[DFT-r2SCAN] tetragonal LaRh₂GaAs [P4/nmm, #129]: wavelength of the dip in reflectivity = 580 nm, reflectance at the dip = 42 %
[r2SCAN+rVV10] rhombohedral YScBiTe [R3m, #160]: wavelength of the dip in reflectivity = 530 nm, reflectance at the dip = 34 %
[DFT-r2SCAN] orthorhombic NbAuZnGa [Pmmm, #47]: wavelength of the dip in reflectivity = 550 nm, reflectance at the dip = 42 %
[DFT-r2SCAN] monoclinic AgCoSe₄ [P2/m, #10]: wavelength of the dip in reflectivity = 520 nm, reflectance at the dip = 43 %